Computed values

With HSE06, we obtain for cubic Ag₃FO₄S (No. 215) ((001) plane strained biaxially by -3.6%) a mean electron effective mass of 0.46 m_e.
With HSE06+D3(BJ), we obtain for monoclinic CH₇N₇O₄ (No. 7) ((001) plane strained biaxially by -2%) (remark: doubtful: the cell isn't fully relaxed) a mean electron effective mass of 5.92 m_e.
Calculations on Rb4Na2BiSb (P-6m2) with r²SCAN+rVV10 yield a mean electron effective mass of 0.14 m_e.
With optB88-vdW, we obtain for tetragonal CsNa₃S₂ (No. 115) a mean electron effective mass of 0.31 m_e.
Calculations on orthorhombic BiC₂NaO₆ (No. 26) with r2SCAN yield a mean electron effective mass of 1.20 m_e.
With r²SCAN+rVV10, we obtain for monoclinic B₃H₁₁LiN (No. 9) a mean electron effective mass of 1.10 m_e.
With r2SCAN, we obtain for tetragonal Cl₂Cs₂N₂O₆Pb (No. 141) a mean electron effective mass of 3.50 m_e.
With rVV10, we obtain for triclinic Br₃Cl₂IRh₂ (No. 1) a mean electron effective mass of 1.05 m_e.
Calculations on B5N4As (I-4) with GFN1-xTB (tight binding) yield a mean electron effective mass of 0.69 m_e.
With r2SCAN, we obtain for HP-B₃KO₅ a mean electron effective mass of 0.66 m_e.
Calculations on monoclinic BiO₃Sm (No. 12) with r2SCAN yield a mean electron effective mass of 0.55 m_e.
Calculations on CdSiCl6 (R-3) with HSE06 yield a mean electron effective mass of 0.48 m_e.
Calculations on monoclinic N₈Si₃Sn₃ (No. 6) with PBEsol yield a mean electron effective mass of 0.29 m_e.
Calculations on monoclinic Bi₂CsPt₂Rb₃Sb₂ (No. 8) (superlattice with a 2 + 2 repeat) with r2SCAN yield a mean electron effective mass of 0.22 m_e.
With r2SCAN, we obtain for Nb4O5 (P42/nmc) a mean electron effective mass of 2.70 m_e.
Calculations on monoclinic Ge₃Si₃Sn₂ (No. 8) with HSE06 (remark: doubtful) yield a mean electron effective mass of 0.24 m_e.
Calculations on tetragonal AsLuO₈TaY (No. 119) with PBEsol yield a mean electron effective mass of 0.53 m_e.
With PBEsol, we obtain for M-Nb₂O₅ (No. 139) (uniaxial strain ∥ [110]: +2%) a mean electron effective mass of 0.54 m_e. In experiments on Nb2O5 (α), the electron mass is 4 m_e (oxygen-deficient, n-type, Seebeck effect).
With PBEsol, we obtain for CsLuCl2Br2 (R3m) (at 1 GPa) (remark: doubtful) a mean electron effective mass of 1.40 m_e.
With r²SCAN+U, we obtain for orthorhombic F₅FeIn (No. 71) a mean electron effective mass of 0.52 m_e.
Calculations on HP3-S₂Si (3 GPa) with r2SCAN yield a mean electron effective mass of 0.44 m_e.
With r²SCAN+U, we obtain for monoclinic Ca₂O₆TiV (No. 11) a mean electron effective mass of 1.10 m_e.
With r2SCAN, we obtain for Li2Hg2TeO6 (C2/m) a mean electron effective mass of 0.66 m_e.
With HISS, we obtain for orthorhombic Cs₄SiSnZn₂ (No. 38) a mean electron effective mass of 0.43 m_e.